Computed values

compound & space group & case & functional & remark & result \\
\hline
Y3AlO6 & Cmc21 & (010) surface, ending in 2 O over O & DFT (r2SCAN) & - & occupied surface-state level above the bulk VBM 0.93 eV; offset of the empty surface band minimum below the bulk CBM 0.65 eV; isotropic part of the surface stress tensor (positive for tension) -1.5 N/m \\
scheelite-type lithium scandium tetrafluoride & - & (112) face, top layer F, then F and F & DFT (r2SCAN) & - & occupied surface-state level above the bulk VBM 0.39 eV; isotropic part of the surface stress tensor (positive for tension) 1.7 N/m \\
monoclinic MgGe$_2$O$_5$ & C2/c & (100) face, top layer O, then O and MgGe$_2$O & DFT (r2SCAN) & - & occupied surface-state level above the bulk VBM 0.28 eV; offset of the empty surface band minimum below the bulk CBM 0.15 eV; isotropic part of the surface stress tensor (positive for tension) 3.7 N/m \\
monoclinic KSm(SO$_4$)$_2$·H$_2$O & P2$_1$/c & (100) face, top layer O (out of OH), then O (out of SO), S (out of SO), O, H (out of OH) and O & DFT (r2SCAN) & 4f levels left out & occupied surface-state level above the bulk VBM 0.78 eV; offset of the empty surface band minimum below the bulk CBM 0.21 eV; isotropic part of the surface stress tensor (positive for tension) 0.0 N/m \\
X1-gadolinium orthosilicate & - & (100) face, top layer O, then Gd, O and SiO & DFT (r2SCAN) & - & occupied surface-state level above the bulk VBM 0.51 eV; isotropic part of the surface stress tensor (positive for tension) 1.3 N/m \\
K2NiF4-type dibarium stannate & - & (001) face, top layer O, then Ba & DFT (r2SCAN) & - & occupied surface-state level above the bulk VBM 0.16 eV; offset of the empty surface band minimum below the bulk CBM 0.19 eV; isotropic part of the surface stress tensor (positive for tension) 1.4 N/m \\
MgIn2S4 & Fd-3m & (110) surface, ending in half a plane of S over half a plane of In, half a plane of S and MgInS2 & DFT (r2SCAN) & - & occupied surface-state level above the bulk VBM 0.62 eV; isotropic part of the surface stress tensor (positive for tension) 0.1 N/m \\
barium platinum oxide BaPtO3 & P6_3mc & (21-30) facet, terminated by O over O, Ba and O & DFT (r2SCAN) & - & occupied surface-state level above the bulk VBM 0.80 eV; isotropic part of the surface stress tensor (positive for tension) 0.1 N/m \\
Ba2InAlSe5 & Cmc21 & (010) surface, ending in In over Se & r²SCAN+rVV10 & - & occupied surface-state level above the bulk VBM 0.55 eV; isotropic part of the surface stress tensor (positive for tension) 0.0 N/m \\